DFT results

formula & space group & case & theory & result \\
\hline
AlGaFe6 & #123 & Ni at the Fe position (next to 4 Al and 8 Fe), 4.17% Ni-doped & rVV10 & DOS within ~0.4 eV of EF 0.747 states/eV per atom; near-EF spin polarization -21.83 %; total spin moment per cell 52.59 Bohr magnetons; maximum site-projected spin moment 2.359 Bohr magnetons \\
Cu3S2 & #8 & - & DFT (r2SCAN) & formation energy from the elements -0.24 eV per atom \\
BaLiP(11-20) & #187 & 8.7 Å thin film & HISS & conduction band minimum below the vacuum level 1.72 eV \\
AmCu6O8Cl & #225 & - & r2SCAN+U & copper 3d density of states at the Fermi energy per eV per copper atom 0.027; americium 6d density of states at the Fermi energy per eV per americium atom 0.001; americium 5f density of states at the Fermi energy per eV per americium atom 1.15; chlorine 3p density of states at the Fermi energy per eV per chlorine atom 0.008; oxygen 2p density of states at the Fermi energy per eV per oxygen atom 0.13 \\